formula	symmetry	case	functional	cell volume per atom [Å³/atom]
tetragonal Rb$_{2}$SeCl$_{4}$IBr	I4mm	ε$_{biax}$ = -1.2% in the (110) plane	SCAN+rVV10	30.0